Ca2SrPN [No. 123] by r²SCAN -> energy above hull 57 meV/atom, cohesive energy 3.95 eV/atom, density 3.15 g/cm³
AmCrCaO4 [No. 2] by r2SCAN+U -> energy above hull 46 meV/atom, density 7.57 g/cm³, formation energy with spin-orbit coupling -2.985 eV/atom
CuUF6 [P-1] by r2SCAN+U -> energy above hull 61 meV/atom, density 5.69 g/cm³
K4I2O9 [P63/mmc] by r²SCAN -> energy above hull 0.0 meV/atom, cohesive energy 3.20 eV/atom, density 3.58 g/cm³, formation energy with spin-orbit coupling -1.087 eV/atom; vs measured: K4I2O9 (phase not stated): density 3.7 g/cm³ (298 K)